{"formula": "PaRbCs₂Se₄", "sg": "P2/m", "xc": "r2SCAN+rVV10", "stiffness coefficient c46 [GPa]": 4.7}
{"formula": "Sc/In₂AsP (001) Schottky junction", "xc": "r2SCAN", "interfacial energy [J/m^2]": -2.65}